Calculated properties

We ran LDA on LaPdP (space group I41md) and found that its unit-cell volume is 242.1 Å³ and its number of atoms in the cell is 12.

When parawollastonite-type cadmium metasilicate is calculated with PET-MAD (a learned potential that was trained on r2SCAN), at its own relaxed structure and not DFT's, the unit-cell volume is 764.4 Å³ and the number of formula units Z is 12.

We ran CHGNet 0.3.0 (machine-learned potential) on VTaSiC3 (space group P3m1) and found that its conventional cell volume (Z = 1) is 71.98 Å³.

We ran MACE-MPA-0 (machine-learned potential) on Au3Sn (space group Pmmn) and found that its unit cell volume is 157.7 Å³ and its number of atoms in the cell is 8.